Simulation summary

We ran r2SCAN on La6Ru3Te (P21/m) and found that its orbital-resolved DOS at E$_{F}$ for La 5d (eV⁻¹ per La atom) is 0.53, its orbital-resolved DOS at E$_{F}$ for La 4f (eV⁻¹ per La atom) is 0.036, its orbital-resolved DOS at E$_{F}$ for Ru 4d (eV⁻¹ per Ru atom) is 0.16, its orbital-resolved DOS at E$_{F}$ for Te 5s (eV⁻¹ per Te atom) is 0.007 and its orbital-resolved DOS at E$_{F}$ for Te 5p (eV⁻¹ per Te atom) is 0.078.
We ran r2SCAN on ScAl7 (Fm-3m) and found that its orbital-resolved DOS at E$_{F}$ for Sc 3d (eV⁻¹ per Sc atom) is 0.62 and its orbital-resolved DOS at E$_{F}$ for Al 3p (eV⁻¹ per Al atom) is 0.28.
When Mg14GaSb (P-6m2) is calculated with r2SCAN, the orbital-resolved DOS at E$_{F}$ for Ga 4s (eV⁻¹ per Ga atom) is 0.062, the orbital-resolved DOS at E$_{F}$ for Ga 4p (eV⁻¹ per Ga atom) is 0.53, the orbital-resolved DOS at E$_{F}$ for Sb 5s (eV⁻¹ per Sb atom) is 0.018 and the orbital-resolved DOS at E$_{F}$ for Sb 5p (eV⁻¹ per Sb atom) is 0.25.
We ran r2SCAN on Ca2Pd4Sn3Sb (P-4m2) and found that its orbital-resolved DOS at E$_{F}$ for Ca 3d (eV⁻¹ per Ca atom) is 0.34, its orbital-resolved DOS at E$_{F}$ for Pd 4d (eV⁻¹ per Pd atom) is 0.24, its orbital-resolved DOS at E$_{F}$ for Sn 5s (eV⁻¹ per Sn atom) is 0.065, its orbital-resolved DOS at E$_{F}$ for Sn 5p (eV⁻¹ per Sn atom) is 0.55, its orbital-resolved DOS at E$_{F}$ for Sb 5s (eV⁻¹ per Sb atom) is 0.061 and its orbital-resolved DOS at E$_{F}$ for Sb 5p (eV⁻¹ per Sb atom) is 0.34.
When monoclinic Pd$_{5}$Rh$_{2}$La$_{4}$ (P2/m) is calculated with r2SCAN, the orbital-resolved DOS at E$_{F}$ for La 5d (eV⁻¹ per La atom) is 0.36, the orbital-resolved DOS at E$_{F}$ for La 4f (eV⁻¹ per La atom) is 0.035, the orbital-resolved DOS at E$_{F}$ for Rh 4d (eV⁻¹ per Rh atom) is 0.27 and the orbital-resolved DOS at E$_{F}$ for Pd 4d (eV⁻¹ per Pd atom) is 0.10.
When monoclinic PdSc$_{6}$As$_{2}$Se$_{3}$ (C2/m) is calculated with r2SCAN, the orbital-resolved DOS at E$_{F}$ for Sc 3d (eV⁻¹ per Sc atom) is 0.83, the orbital-resolved DOS at E$_{F}$ for Pd 4d (eV⁻¹ per Pd atom) is 0.095, the orbital-resolved DOS at E$_{F}$ for As 4s (eV⁻¹ per As atom) is 0.003, the orbital-resolved DOS at E$_{F}$ for As 4p (eV⁻¹ per As atom) is 0.055 and the orbital-resolved DOS at E$_{F}$ for Se 4p (eV⁻¹ per Se atom) is 0.061.
When tetragonal Sr$_{5}$GeSi$_{2}$ (I4/mcm) is calculated with r2SCAN, the orbital-resolved DOS at E$_{F}$ for Sr 4d (eV⁻¹ per Sr atom) is 0.21, the orbital-resolved DOS at E$_{F}$ for Ge 4s (eV⁻¹ per Ge atom) is 0.005, the orbital-resolved DOS at E$_{F}$ for Ge 4p (eV⁻¹ per Ge atom) is 0.080 and the orbital-resolved DOS at E$_{F}$ for Si 3p (eV⁻¹ per Si atom) is 0.39.
When rhombohedral PtRh$_{2}$RuLa$_{6}$ (R3) is calculated with r2SCAN, the orbital-resolved DOS at E$_{F}$ for La 5d (eV⁻¹ per La atom) is 0.49, the orbital-resolved DOS at E$_{F}$ for La 4f (eV⁻¹ per La atom) is 0.051, the orbital-resolved DOS at E$_{F}$ for Ru 4d (eV⁻¹ per Ru atom) is 0.18, the orbital-resolved DOS at E$_{F}$ for Rh 4d (eV⁻¹ per Rh atom) is 0.13 and the orbital-resolved DOS at E$_{F}$ for Pt 5d (eV⁻¹ per Pt atom) is 0.073.
We ran r2SCAN on orthorhombic Ga$_{4}$Pd$_{2}$Y (Pnma) and found that its orbital-resolved DOS at E$_{F}$ for Y 4d (eV⁻¹ per Y atom) is 0.51, its orbital-resolved DOS at E$_{F}$ for Pd 4d (eV⁻¹ per Pd atom) is 0.17, its orbital-resolved DOS at E$_{F}$ for Ga 4s (eV⁻¹ per Ga atom) is 0.067 and its orbital-resolved DOS at E$_{F}$ for Ga 4p (eV⁻¹ per Ga atom) is 0.28.
We ran r2SCAN on cubic PdYBa$_{2}$O$_{6}$ (Fm$\bar{3}$m) and found that its orbital-resolved DOS at E$_{F}$ for Ba 5d (eV⁻¹ per Ba atom) is 0.090, its orbital-resolved DOS at E$_{F}$ for Y 4d (eV⁻¹ per Y atom) is 0.033, its orbital-resolved DOS at E$_{F}$ for Pd 4d (eV⁻¹ per Pd atom) is 1.42 and its orbital-resolved DOS at E$_{F}$ for O 2p (eV⁻¹ per O atom) is 0.60.
We ran r2SCAN on orthorhombic Al$_{3}$Ga$_{4}$La$_{2}$ (Cmce) and found that its orbital-resolved DOS at E$_{F}$ for La 5d (eV⁻¹ per La atom) is 0.46, its orbital-resolved DOS at E$_{F}$ for La 4f (eV⁻¹ per La atom) is 0.11, its orbital-resolved DOS at E$_{F}$ for Ga 4s (eV⁻¹ per Ga atom) is 0.056, its orbital-resolved DOS at E$_{F}$ for Ga 4p (eV⁻¹ per Ga atom) is 0.32 and its orbital-resolved DOS at E$_{F}$ for Al 3p (eV⁻¹ per Al atom) is 0.16.
When orthorhombic Ga$_{4}$CuNiMg$_{2}$ (Amm2) is calculated with r2SCAN, the orbital-resolved DOS at E$_{F}$ for Ni 3d (eV⁻¹ per Ni atom) is 0.33, the orbital-resolved DOS at E$_{F}$ for Cu 3d (eV⁻¹ per Cu atom) is 0.062, the orbital-resolved DOS at E$_{F}$ for Ga 4s (eV⁻¹ per Ga atom) is 0.050 and the orbital-resolved DOS at E$_{F}$ for Ga 4p (eV⁻¹ per Ga atom) is 0.26.
We ran r2SCAN on tetragonal Ni$_{2}$LaGe$_{2}$ (P4/nmm) and found that its orbital-resolved DOS at E$_{F}$ for La 5d (eV⁻¹ per La atom) is 0.72, its orbital-resolved DOS at E$_{F}$ for La 4f (eV⁻¹ per La atom) is 0.086, its orbital-resolved DOS at E$_{F}$ for Ni 3d (eV⁻¹ per Ni atom) is 0.69, its orbital-resolved DOS at E$_{F}$ for Ge 4s (eV⁻¹ per Ge atom) is 0.042 and its orbital-resolved DOS at E$_{F}$ for Ge 4p (eV⁻¹ per Ge atom) is 0.40.
When V2Fe2Au (P4/mbm) is calculated with r2SCAN, the orbital-resolved DOS at E$_{F}$ for V 3d (eV⁻¹ per V atom) is 0.56, the orbital-resolved DOS at E$_{F}$ for Fe 3d (eV⁻¹ per Fe atom) is 0.86 and the orbital-resolved DOS at E$_{F}$ for Au 5d (eV⁻¹ per Au atom) is 0.074.
When tetragonal GaPt$_{6}$Sc (P4/mmm) is calculated with r2SCAN, the orbital-resolved DOS at E$_{F}$ for Sc 3d (eV⁻¹ per Sc atom) is 0.12, the orbital-resolved DOS at E$_{F}$ for Pt 5d (eV⁻¹ per Pt atom) is 0.77, the orbital-resolved DOS at E$_{F}$ for Ga 4s (eV⁻¹ per Ga atom) is 0.032 and the orbital-resolved DOS at E$_{F}$ for Ga 4p (eV⁻¹ per Ga atom) is 0.11.
When HgV2Te4 (C2/m) is calculated with r2SCAN+rVV10, the orbital-resolved DOS at E$_{F}$ for Hg 5d (eV⁻¹ per Hg atom) is 0.012, the orbital-resolved DOS at E$_{F}$ for V 3d (eV⁻¹ per V atom) is 0.69, the orbital-resolved DOS at E$_{F}$ for Te 5s (eV⁻¹ per Te atom) is 0.008 and the orbital-resolved DOS at E$_{F}$ for Te 5p (eV⁻¹ per Te atom) is 0.26.
When orthorhombic Ga$_{4}$Nb$_{3}$Ti (Pmn2$_{1}$) is calculated with r2SCAN, the orbital-resolved DOS at E$_{F}$ for Ti 3d (eV⁻¹ per Ti atom) is 0.86, the orbital-resolved DOS at E$_{F}$ for Nb 4d (eV⁻¹ per Nb atom) is 0.55, the orbital-resolved DOS at E$_{F}$ for Ga 4s (eV⁻¹ per Ga atom) is 0.016 and the orbital-resolved DOS at E$_{F}$ for Ga 4p (eV⁻¹ per Ga atom) is 0.12.
When orthorhombic Au$_{2}$Rh$_{2}$La$_{3}$Ge$_{4}$ (Immm) is calculated with r2SCAN, the orbital-resolved DOS at E$_{F}$ for La 5d (eV⁻¹ per La atom) is 0.84, the orbital-resolved DOS at E$_{F}$ for La 4f (eV⁻¹ per La atom) is 0.093, the orbital-resolved DOS at E$_{F}$ for Rh 4d (eV⁻¹ per Rh atom) is 0.48, the orbital-resolved DOS at E$_{F}$ for Au 5d (eV⁻¹ per Au atom) is 0.085, the orbital-resolved DOS at E$_{F}$ for Ge 4s (eV⁻¹ per Ge atom) is 0.041 and the orbital-resolved DOS at E$_{F}$ for Ge 4p (eV⁻¹ per Ge atom) is 0.34.
When YIrZn (Pnma) is calculated with r2SCAN, the orbital-resolved DOS at E$_{F}$ for Y 4d (eV⁻¹ per Y atom) is 0.56, the orbital-resolved DOS at E$_{F}$ for Ir 5d (eV⁻¹ per Ir atom) is 0.32 and the orbital-resolved DOS at E$_{F}$ for Zn 3d (eV⁻¹ per Zn atom) is 0.010.
We ran r2SCAN on monoclinic AlAu$_{6}$Zr$_{2}$ (C2/m) and found that its orbital-resolved DOS at E$_{F}$ for Zr 4d (eV⁻¹ per Zr atom) is 0.60, its orbital-resolved DOS at E$_{F}$ for Au 5d (eV⁻¹ per Au atom) is 0.051 and its orbital-resolved DOS at E$_{F}$ for Al 3p (eV⁻¹ per Al atom) is 0.15.
We ran r2SCAN on Y<sub>3</sub>MnGa<sub>12</sub> (P4/mmm) and found that its orbital-resolved DOS at E$_{F}$ for Y 4d (eV⁻¹ per Y atom) is 0.42, its orbital-resolved DOS at E$_{F}$ for Mn 3d (eV⁻¹ per Mn atom) is 0.47, its orbital-resolved DOS at E$_{F}$ for Ga 4s (eV⁻¹ per Ga atom) is 0.096 and its orbital-resolved DOS at E$_{F}$ for Ga 4p (eV⁻¹ per Ga atom) is 0.23.
When orthorhombic Sn$_{2}$Ca$_{5}$ (Cccm) is calculated with r2SCAN, the orbital-resolved DOS at E$_{F}$ for Ca 3d (eV⁻¹ per Ca atom) is 0.14, the orbital-resolved DOS at E$_{F}$ for Sn 5s (eV⁻¹ per Sn atom) is 0.001 and the orbital-resolved DOS at E$_{F}$ for Sn 5p (eV⁻¹ per Sn atom) is 0.088.
When tetragonal MoZrN (P4/nmm) is calculated with r2SCAN, the orbital-resolved DOS at E$_{F}$ for Zr 4d (eV⁻¹ per Zr atom) is 0.37, the orbital-resolved DOS at E$_{F}$ for Mo 4d (eV⁻¹ per Mo atom) is 0.61 and the orbital-resolved DOS at E$_{F}$ for N 2p (eV⁻¹ per N atom) is 0.11.
We ran r2SCAN on tetragonal Al$_{2}$Pd$_{2}$Ca (I4/mmm) and found that its orbital-resolved DOS at E$_{F}$ for Ca 3d (eV⁻¹ per Ca atom) is 0.41, its orbital-resolved DOS at E$_{F}$ for Pd 4d (eV⁻¹ per Pd atom) is 0.24 and its orbital-resolved DOS at E$_{F}$ for Al 3p (eV⁻¹ per Al atom) is 0.57.
When rhombohedral ZnPt$_{2}$Pa (R$\bar{3}$m) is calculated with r2SCAN, the orbital-resolved DOS at E$_{F}$ for Pa 6d (eV⁻¹ per Pa atom) is 0.75, the orbital-resolved DOS at E$_{F}$ for Pa 5f (eV⁻¹ per Pa atom) is 1.95, the orbital-resolved DOS at E$_{F}$ for Pt 5d (eV⁻¹ per Pt atom) is 0.13 and the orbital-resolved DOS at E$_{F}$ for Zn 3d (eV⁻¹ per Zn atom) is 0.011.
We ran r2SCAN on VPN3 (Amm2) and found that its orbital-resolved DOS at E$_{F}$ for V 3d (eV⁻¹ per V atom) is 0.51, its orbital-resolved DOS at E$_{F}$ for P 3p (eV⁻¹ per P atom) is 0.023 and its orbital-resolved DOS at E$_{F}$ for N 2p (eV⁻¹ per N atom) is 0.038.
When orthorhombic Cu$_{2}$Mg$_{5}$Ba (Immm) is calculated with r2SCAN, the orbital-resolved DOS at E$_{F}$ for Ba 5d (eV⁻¹ per Ba atom) is 1.58 and the orbital-resolved DOS at E$_{F}$ for Cu 3d (eV⁻¹ per Cu atom) is 0.057.
When rhombohedral Hf$_{2}$CTe (R3m) is calculated with r2SCAN, the orbital-resolved DOS at E$_{F}$ for Hf 5d (eV⁻¹ per Hf atom) is 0.27, the orbital-resolved DOS at E$_{F}$ for C 2p (eV⁻¹ per C atom) is 0.048, the orbital-resolved DOS at E$_{F}$ for Te 5s (eV⁻¹ per Te atom) is 0.008 and the orbital-resolved DOS at E$_{F}$ for Te 5p (eV⁻¹ per Te atom) is 0.027.
When tetragonal IrNiHf$_{4}$ (I422) is calculated with r2SCAN, the orbital-resolved DOS at E$_{F}$ for Hf 5d (eV⁻¹ per Hf atom) is 1.36, the orbital-resolved DOS at E$_{F}$ for Ni 3d (eV⁻¹ per Ni atom) is 0.66 and the orbital-resolved DOS at E$_{F}$ for Ir 5d (eV⁻¹ per Ir atom) is 0.50.
When hexagonal Al$_{3}$Pd$_{2}$Sm (P6/mmm) is calculated with r2SCAN, the orbital-resolved DOS at E$_{F}$ for Sm 5d (eV⁻¹ per Sm atom) is 0.61, the orbital-resolved DOS at E$_{F}$ for Pd 4d (eV⁻¹ per Pd atom) is 0.21 and the orbital-resolved DOS at E$_{F}$ for Al 3p (eV⁻¹ per Al atom) is 0.38.
When TaW3 (R-3m) is calculated with r2SCAN, the orbital-resolved DOS at E$_{F}$ for Ta 5d (eV⁻¹ per Ta atom) is 0.22 and the orbital-resolved DOS at E$_{F}$ for W 5d (eV⁻¹ per W atom) is 0.25.
When orthorhombic Zn$_{5}$Ti$_{3}$ (Cmmm) is calculated with r2SCAN, the orbital-resolved DOS at E$_{F}$ for Ti 3d (eV⁻¹ per Ti atom) is 1.10 and the orbital-resolved DOS at E$_{F}$ for Zn 3d (eV⁻¹ per Zn atom) is 0.015.